First-principles data

At the r2SCAN+U level, monoclinic Cs4 Fe1 O5 Rb2 Zn1 (Cm, no. 8) shows an E<sub>hull</sub> of 4 meV per atom and a mass per unit volume of 4.75 g/cc. At the r2SCAN+U+rVV10 level, monoclinic Ag1 Cl12 Mn5 (C2/m, no. 12) shows an E<sub>hull</sub> of 11 meV per atom and a mass per unit volume of 3.26 g/cc. According to r²SCAN, trigonal Am1 Ga1 O6 Te1 (P-31c, no. 163) has an E<sub>hull</sub> of 0.0 meV per atom, a crystal binding energy relative to isolated atoms of 4.77 eV/atom, a mass per unit volume of 7.65 g/cc and a formation energy per atom including spin-orbit coupling of -2.057 eV/atom. At the r2SCAN+rVV10 level, triclinic C<sub>13</sub>H<sub>10</sub>N<sub>2</sub>O<sub>8</sub> (P-1, no. 2) shows an E<sub>hull</sub> of 174 meV per atom, a crystal binding energy relative to isolated atoms of 5.26 eV/atom and a mass per unit volume of 1.77 g/cc. According to r2SCAN+U+rVV10, monoclinic Br6 Co1 V1 (C2/m, no. 12) has an E<sub>hull</sub> of 72 meV per atom and a mass per unit volume of 4.43 g/cc. At the r2SCAN+rVV10 level, Cs2AuO2 (I4/mmm) shows an E<sub>hull</sub> of 26 meV per atom, a crystal binding energy relative to isolated atoms of 3.28 eV/atom, a mass per unit volume of 6.16 g/cc and a formation energy per atom including spin-orbit coupling of -1.079 eV/atom. According to r2SCAN+U+rVV10, hexagonal Cs1 I3 Ni1 (P6<sub>3</sub>/mmc, no. 194) has an E<sub>hull</sub> of 0.0 meV per atom, a mass per unit volume of 5.14 g/cc and a formation energy per atom including spin-orbit coupling of -0.878 eV/atom. At the r2SCAN+U level, Ba8FeNb6O24 (C2/m) shows an E<sub>hull</sub> of 0.0 meV per atom and a mass per unit volume of 6.29 g/cc. At the r2SCAN+rVV10 level, triclinic Br1 Cl1 Np1 Se2 (P-1, no. 2) shows an E<sub>hull</sub> of 64 meV per atom, a crystal binding energy relative to isolated atoms of 4.09 eV/atom, a mass per unit volume of 5.68 g/cc and a formation energy per atom including spin-orbit coupling of -1.448 eV/atom. According to r2SCAN+rVV10, triclinic C<sub>7</sub>H<sub>7</sub>N<sub>13</sub>O<sub>7</sub> (P-1, no. 2) has an E<sub>hull</sub> of 471 meV per atom, a crystal binding energy relative to isolated atoms of 4.61 eV/atom and a mass per unit volume of 1.99 g/cc. According to r²SCAN, LiTbW2O8 (P2/c) (remark: 4f levels left out) has an E<sub>hull</sub> of 0.0 meV per atom, a mass per unit volume of 7.53 g/cc and a formation energy per atom including spin-orbit coupling of -2.730 eV/atom. At the r²SCAN level, orthorhombic Cd1 O4 Pu1 (Cmmm, no. 65) shows an E<sub>hull</sub> of 0.0 meV per atom, a crystal binding energy relative to isolated atoms of 4.83 eV/atom, a mass per unit volume of 8.34 g/cc and a formation energy per atom including spin-orbit coupling of -2.292 eV/atom.